DFT results

r2SCAN meta-GGA gives EuCuSF [P4/nmm] a rms displacement at 298 K (F, c) of 0.103 Å and a rms displacement at 298 K (F, perpendicular to c) of 0.094 Å.

r2SCAN+U gives Co2O(PO4) [C2/c] a rms displacement at 298 K (Co, a) of 0.066 Å, a rms displacement at 298 K (Co, b) of 0.065 Å, a rms displacement at 298 K (Co, c) of 0.075 Å, a rms displacement at 298 K (P, a) of 0.057 Å, a rms displacement at 298 K (P, b) of 0.056 Å and a rms displacement at 298 K (P, c) of 0.061 Å.

r2SCAN meta-GGA gives gamma-TiH [P42/mmc] a rms displacement at 298 K (Ti, c) of 0.076 Å, a rms displacement at 298 K (Ti, perpendicular to c) of 0.083 Å, a rms displacement at 298 K (H, c) of 0.123 Å and a rms displacement at 298 K (H, perpendicular to c) of 0.132 Å.

r2SCAN meta-GGA predicts that Ba3SrRu2O9 [P-3m1] has a rms displacement at 298 K (Ba, c) of 0.099 Å, a rms displacement at 298 K (Ba, perpendicular to c) of 0.088 Å, a rms displacement at 298 K (Sr, c) of 0.063 Å, a rms displacement at 298 K (Sr, perpendicular to c) of 0.069 Å, a rms displacement at 298 K (Ru, c) of 0.062 Å and a rms displacement at 298 K (Ru, perpendicular to c) of 0.057 Å.